First-principles data

Q: What does r²SCAN give for Ba2Ag2In (Immm)?
A: The incompressibility is 33 GPa.

Task: estimate the r²SCAN+U result for GaCrSnO<sub>6</sub> (P4<sub>2</sub>nm).
Answer: incompressibility 209 GPa

Q: What does r²SCAN give for Li2CuGa2 (R-3m)?
A: The incompressibility is 64 GPa.

Q: What does r²SCAN give for Ag2BeSnS4 (I-4)?
A: The incompressibility is 66 GPa.